DFT results

According to r2SCAN meta-GGA, tetragonal LaFe2Ge2 in I4/mmm has a density of 7.18 g/cm³, a cohesive energy of 4.64 eV/atom and a states at Fermi level of 0.552 per eV per atom. According to r2SCAN meta-GGA, cubic Be5Zn in F-43m has a density of 3.40 g/cm³, a cohesive energy of 3.35 eV/atom and a states at Fermi level of 0.102 per eV per atom. According to r²SCAN+U, orthorhombic Sc3V2F15 in Pmm2 has a density of 2.67 g/cm³ and an energy above competing phases of 16 meV/atom. According to r2SCAN meta-GGA, orthorhombic Mn2GeP in Pmma has a density of 5.75 g/cm³, an energy above competing phases of 87 meV/atom, a cohesive energy of 3.76 eV/atom and a states at Fermi level of 0.38 per eV per atom. According to r2SCAN meta-GGA, monoclinic SrSmAl8 in C2/m has a density of 3.57 g/cm³ and a states at Fermi level of 0.465 per eV per atom. At the r2SCAN meta-GGA level, monoclinic CsTlHfO3 in C2/m shows a density of 7.06 g/cm³, an energy above competing phases of 30 meV/atom and a cohesive energy of 5.38 eV/atom. At the r²SCAN+rVV10 level, CsLi2SbS4 in I-42m shows a density of 3.13 g/cm³, an energy above competing phases of 45 meV/atom and a cohesive energy of 3.38 eV/atom. According to r2SCAN meta-GGA, trigonal Li3BeTeBr3 in P3m1 has a density of 3.39 g/cm³, an energy above competing phases of 39 meV/atom and a cohesive energy of 3.23 eV/atom. According to DFT (PBE), cubic Rb2NiVCl6 in Fm-3m has a density of 3.36 g/cm³, a cohesive energy of 3.36 eV/atom and a states at Fermi level of 0.87 per eV per atom. According to r2SCAN meta-GGA, orthorhombic BiCdS2Cl in Pnma has a density of 5.78 g/cm³, an energy above competing phases of -17 meV/atom and a cohesive energy of 2.92 eV/atom. At the r²SCAN+rVV10 level, NiAs-type CrS in P63/mmc shows a density of 4.43 g/cm³, an energy above competing phases of 25 meV/atom, a cohesive energy of 4.29 eV/atom and a states at Fermi level of 0.42 per eV per atom. Experiment gives CrS (P63/mmc) a density of 4.85 g/cm³ (hexagonal). Experiment gives CrS (phase not stated) a cohesive energy of 824 kJ/mol, or 4.27 eV per atom (heats of formation). At the r²SCAN+U level, h-samarium manganite shows a density of 6.40 g/cm³ and an energy above competing phases of 45 meV/atom. At the r²SCAN+rVV10 level, monoclinic Sb2SiS2F6 in C2 shows a density of 3.68 g/cm³, an energy above competing phases of 55 meV/atom and a cohesive energy of 4.18 eV/atom. At the r²SCAN+U level, trigonal NiTcF6 in P-31c shows a density of 4.69 g/cm³ and an energy above competing phases of 8 meV/atom. At the r2SCAN meta-GGA level, rhombohedral GaCrSe2 in R-3m shows a density of 5.63 g/cm³, an energy above competing phases of 160 meV/atom, a cohesive energy of 3.41 eV/atom and a states at Fermi level of 0.31 per eV per atom. At the r2SCAN meta-GGA level, hexagonal Zr2Al3C4 in P-6m2 shows a density of 4.71 g/cm³, an energy above competing phases of 159 meV/atom, a cohesive energy of 6.30 eV/atom and a states at Fermi level of 0.18 per eV per atom. In the lab, Zr2Al3C4 (P63mc) shows a density of 4.73 g/cm³ (ceramic).